Computed values

Within HSE06, tetragonal Ba2Cu4GeSb3 [P-4m2] is found to have an average DOS within approximately ±0.4 eV of the Fermi level of 0.283 states/eV per atom. orthorhombic Au5Al [Cmmm] was studied in MACE-MPA-0 (machine-learned potential), where its lowest zone-centre optic mode frequency (negative when imaginary) equals 41.94 cm^-1. Within MACE-MPA-0 (machine-learned potential), cubic TiNH [F-43m] is found to have a lowest zone-centre optic mode frequency (negative when imaginary) of 372.4 cm^-1. triclinic C16H26Cl4N2O8Pt [P-1] was studied in r²SCAN+rVV10, where its B/G equals 2.50, its longitudinal speed of sound equals 3.60 km/s, its transverse speed of sound equals 1.84 km/s, its mean acoustic wave velocity equals 2.06 km/s, its Debye temperature (ΘD) equals 289 K and its κ_min equals 0.90 W/(m K). Within r2SCAN, Zr6Os7Ga16 [I4mm] is found to have a ρ_calc of 10.51 g/cm^3, an energy relative to competing phases of 104 meV/atom, a cohesive energy per atom of 5.07 eV/atom and a total DOS at the Fermi energy of 0.41 per eV per atom. Within r²SCAN shifted to the HSE06 gap, alpha-PbO2-type magnesium fluoride is found to have an absorption threshold for vertical transitions at α = 1 μm⁻¹ of 9.70 eV, a calculated excess of the optical onset over the energy gap of 0.04 eV, an absorption threshold for vertical transitions at α = 10 μm⁻¹ of 10.24 eV, an α_dir(589 nm) of 0.00 per μm and an ideal PCE at 0.5 μm absorber thickness (direct transitions only) of 0.0 %. Pb3Hg5Se8 [P3m1] was studied in r2SCAN, where its ρ_calc equals 7.089 g/cm^3, its avg. NN distance rNN equals 2.735 Å, its lattice parameter along the a axis equals 4.394 Å, its lattice parameter c equals 31.61 Å and its mean distance between the Se site and its first-shell neighbors equals 2.765 Å. orthorhombic ZnSO3 [Pnma] was studied in r2SCAN, where its ΔEf equals -1.36 eV/atom. Hf2PtS3Se3 [P3m1] was studied in r²SCAN+rVV10, where its c13 equals 12.65 GPa, its c33 equals 35.79 GPa, its c44 equals 14.28 GPa and its Poisson's ratio νH in the Hill approximation equals 0.211. Within r2SCAN, monoclinic CeHo3S6 [P2_1/m] (300 K) is found to have a lattice contribution to the thermal conductivity along a within one grain of size 100 nm of 1.6 W/(m K), an intragrain lattice thermal conductivity along b for a grain size of 100 nm of 3.1 W/(m K) and a single-grain lattice thermal conductivity κl (c axis, 100 nm grain) of 2.0 W/(m K). pyrochlore samarium stannate was studied in r2SCAN, where its conduction-band effective mass equals 0.36 m_0. Within r²SCAN shifted to the HSE06 gap, orthorhombic NaCa2TcN4 [Pmn2_1] is found to have a refractive index na at 589 nm of 2.52, an index of refraction along b at a wavelength of 589 nm of 2.51 and a n (E ∥ c, λ = 589 nm) of 2.43.